At the DFT (r2SCAN) level, MgIr3Ga2 in P4/mmm shows a formation energy from the elements of -0.51 eV atom⁻¹.
At the r2SCAN+rVV10 level, DyNpPo4 in Imm2 shows a formation energy from the elements of -1.00 eV atom⁻¹.